Calculated properties

Q: What does HSE06+D3 give for C5Cl3BrOS (space group P21/c)?
A: The unit cell volume (44 atoms) is 944.6 Å³.

Task: estimate the r2SCAN result for cubic Ba2MgUO6 (space group Fm-3m, cubic).
Answer: unit cell volume (Z = 4) 590.8 Å³

Q: What does PET-MAD-S 1.6 (machine-learned potential) give for rhombohedral Al3GaAs4 (space group R3m, rhombohedral)?
A: The conventional cell volume (hexagonal axes) is 549.4 Å³ and the number of formula units Z is 3.

Q: What does PET-MAD-S 1.6 (machine-learned potential) give for orthorhombic Pd6Au3In2Sb (space group Immm, orthorhombic)?
A: The unit cell volume is 405.7 Å³ and the number of formula units Z is 2.

Q: What does vdW-DF3-opt1 give for tetragonal Sr2Ir2GaGe (space group P4mm, tetragonal)?
A: The unit cell volume is 135.0 Å³, the number of formula units Z is 1 and the volume per atom is 22.50 Å³.

Task: estimate the LDA result for Ga5InAs6 (space group P3m1).
Answer: volume of the unit cell (Z = 1) 280.5 Å³

Task: estimate the r2SCAN result for orthorhombic LiTlPu2S4 (space group Cmcm, orthorhombic).
Answer: volume of the unit cell 799.0 Å³ and number of atoms in the cell 32

Q: What does WC give for rhombohedral CsNa2LaI6 (space group R3, rhombohedral)?
A: The cell volume (hexagonal axes, 30 atoms) is 1306 Å³.

Q: What does r²SCAN+rVV10 give for triclinic TmAg2AsS4 (space group P1, triclinic)?
A: The unit-cell volume (8 atoms) is 164.8 Å³ and the volume per atom is 20.60 Å³.

Task: estimate the r2SCAN result for tetragonal CrPt5 (space group P4/mmm, tetragonal) (remark: doubtful).
Answer: conventional cell volume (6 atoms) 90.31 Å³

Q: What does r2SCAN give for cubic Mn4Ir7Ge6 (space group Im-3m, cubic)?
A: The cell volume (Z = 2) is 519.2 Å³.

Q: What does r2SCAN give for rhombohedral Na4CuBr5 (space group R3m, rhombohedral)?
A: The conventional cell volume (hexagonal axes) is 942.9 Å³ and the number of atoms in the cell is 30.

Task: estimate the r2SCAN result for Y3Mg3RhPtCu (space group P-6).
Answer: unit cell volume (9 atoms) 188.5 Å³

Task: estimate the CHGNet 0.3.0 (machine-learned potential) result for rhombohedral PbSnS2 (space group R-3m, rhombohedral).
Answer: cell volume V (hexagonal axes) 313.2 Å³ and number of formula units Z 3

Q: What does PBE give for trigonal NbVF6 (space group P-31c, trigonal)?
A: The unit cell volume (Z = 2) is 224.2 Å³ and the volume per atom is 14.01 Å³.

Q: What does r2SCAN give for tetragonal In4BiSb2Se (space group I-42m, tetragonal)?
A: The cell volume (Z = 2) is 574.4 Å³.